According to a switching path (energies and Berry phases in r²SCAN), Bi$_2$O$_{12}$Sr$_2$Ti$_3$Zn [R3] has an ideal switching field of 11.1 MV/cm.